Crystal	Space group	Method	Result
orthorhombic TaVWSi₆	Fmm2	rSCAN	cell volume (Z = 4) 488.0 Å³; volume per atom 13.55 Å³
tetragonal Au₈Ge	I4/mmm	vdW-DF3-opt1	volume of the conventional unit cell 313.9 Å³; number of atoms in the cell 18; volume per atom 17.44 Å³
monoclinic CoRu₂PdGe₄	Pm	PET-OMat-S (machine-learned potential)	volume of the unit cell 119.6 Å³; number of formula units Z 1
orthorhombic TiMoCu₂	Pmn2₁	PET-OMat-S (machine-learned potential)	unit cell volume 111.9 Å³; number of atoms in the cell 8
hexagonal Pd₂CuSn	P6̄m2	PET-MAD-S 1.6 (machine-learned potential)	unit cell volume 71.87 Å³; number of formula units Z 1; volume per atom 17.97 Å³
tetragonal GdPaO₄	P4/mmm	r2SCAN meta-GGA	volume of the conventional unit cell (Z = 1) 78.84 Å³
monoclinic FePt₂Ni₂	C2/m	DFT (PBEsol)	unit-cell volume (Z = 2) 127.7 Å³
NaLi2(CN2)(N3)	P-1	r2SCAN+rVV10	cell volume 106.6 Å³; number of atoms in the cell 9
monoclinic Mg₂Zn₂CdO₅	Cm	MACE-MPA-0 (machine-learned potential)	volume of the conventional unit cell 262.1 Å³; number of formula units Z 2
tetragonal MgAg₂GeO₄	I4̄	vdW-DF-C09	unit cell volume (Z = 2) 220.9 Å³; volume per atom 13.81 Å³
monoclinic Cu₃Os₄O₁₂	P2/m	r2SCAN+U	cell volume 202.0 Å³; number of formula units Z 1
tetragonal SrSbP	P4/nmm	r2SCAN meta-GGA	unit-cell volume 174.4 Å³; number of atoms in the cell 6